Computed values

Formula & Symmetry & Method & Result \\
\hline
Tl₂AgNp₃O₁₂ & R3̄m & r2SCAN+SOC & valence spin splitting 0.00 meV; valence spin splitting coefficient α 0.00 eV Å; conduction spin splitting 0.00 meV; conduction spin splitting coefficient α 0.00 eV Å \\
CsBiHgCl₆ & P312 & r2SCAN+SOC & valence spin splitting 3 meV; conduction spin splitting 250 meV \\